Computed values

At the r2SCAN+rVV10 level, Cs6ZnCl8 [R-3] shows an average electron effective mass of 0.57 m0.
According to DFT (r2SCAN), PbOsF6 [P-1, triclinic] has an average electron effective mass of 32.00 m0.
According to r2SCAN+U, PbCo2F8 [I-42m, tetragonal] has an average electron effective mass of 8.10 m0.
According to DFT (r2SCAN), Cs2RbHg3F12 [C2, monoclinic] has an average electron effective mass of 4.50 m0.
At the SCAN+rVV10 level, ordered AlP0.2As0.6Sb0.2 [Imm2, orthorhombic] (remark: doubtful) shows an average electron effective mass of 0.35 m0.
According to DFT (r2SCAN), LaSc3(BO3)4 (lanthanum scandium borate) [C2/c, monoclinic] has an average electron effective mass of 39.00 m0.
At the r2SCAN+U level, KCaCrO4 [P21/m, monoclinic] shows an average electron effective mass of 4.60 m0.
According to DFT-PBEsol, ordered LiIn0.5Al0.5S2 [I-4, tetragonal] has an average electron effective mass of 0.35 m0.
According to mBJ, Sc2SiO5 [I41/amd] has an average electron effective mass of 0.97 m0.
According to HLE17, Cd5HgTe6 [P31m, trigonal] has an average electron effective mass of 0.10 m0.
At the DFT (r2SCAN) level, KPb2IO6 [P21/c, monoclinic] shows an average electron effective mass of 1.40 m0.
At the optPBE-vdW level, Ca2InSbO6 [C2/m, monoclinic] shows an average electron effective mass of 0.39 m0.
At the r2SCAN+U level, K2TlUBr8 [P2/m] shows an average electron effective mass of 3.30 m0.
At the hybrid DFT (HSE06) level, Ba2PbBi2 [Ibam, orthorhombic] (remark: doubtful: the gap is so narrow that the bands may be inverted) shows an average electron effective mass of 0.50 m0.
According to DFT-PBEsol, BaCdOSe [P63mc, hexagonal] has an average electron effective mass of 0.19 m0.
According to TASK, NbCoPb [F-43m, cubic] has an average electron effective mass of 1.26 m0.